Crystal  Space group  Theory  Remark  Result
WPd4Au  Pmmm  DFT (r2SCAN)  -  elastic constant (C11) 342 GPa; elastic constant (C12) 176 GPa; elastic constant (C13) 122 GPa; elastic constant (C22) 280 GPa; elastic constant (C23) 161 GPa; elastic constant (C33) 322 GPa
Ta3Nb2W4  C2/m  DFT (r2SCAN)  -  elastic constant (C11) 326 GPa; elastic constant (C12) 187 GPa; elastic constant (C13) 210 GPa; elastic constant (C22) 377 GPa; elastic constant (C23) 181 GPa; elastic constant (C33) 320 GPa
In2AlCrO6  R3  r2SCAN+U and HSE06  -  elastic constant (C11) 376 GPa; elastic constant (C12) 165 GPa; elastic constant (C13) 117 GPa; elastic constant (C33) 255 GPa; elastic constant (C44) 102 GPa; elastic constant (C14) 6.4 GPa
CoGa3  Pnma  DFT (r2SCAN)  elastically unstable  elastic constant (C44) 72.6 GPa; elastic constant (C55) -5.5 GPa; elastic constant (C66) 64.4 GPa
CaGa4S7  Pmn21  DFT (r2SCAN)  -  elastic constant (C11) 51.0 GPa; elastic constant (C12) 13.6 GPa; elastic constant (C13) 7.0 GPa; elastic constant (C22) 60.1 GPa; elastic constant (C23) 0.9 GPa; elastic constant (C33) 53.7 GPa
CaCu3Ga2Nb2O12  Pn-3  DFT (r2SCAN)  -  elastic constant (C11) 376 GPa; elastic constant (C12) 138 GPa; elastic constant (C44) 102 GPa
Zr3AgC  Cmcm  DFT (r2SCAN)  -  elastic constant (C11) 246 GPa; elastic constant (C12) 91.9 GPa; elastic constant (C13) 83.4 GPa; elastic constant (C22) 166 GPa; elastic constant (C23) 87.6 GPa; elastic constant (C33) 255 GPa
La5Ga4  C2/m  DFT (r2SCAN)  -  elastic constant (C46) -3.4 GPa